Simulation summary

According to r2SCAN, BiAlO3 (space group Pmc21) has an isochoric heat capacity C_V at T = 50 K of 17.0 J/(mol K), an isochoric heat capacity C_V at T = 100 K of 37.5 J/(mol K), an isochoric heat capacity C_V at T = 200 K of 73.0 J/(mol K), an isochoric heat capacity C_V at T = 298 K of 94.0 J/(mol K), an isochoric heat capacity C_V at T = 600 K of 115.0 J/(mol K) and an isochoric heat capacity C_V at T = 1000 K of 121.0 J/(mol K).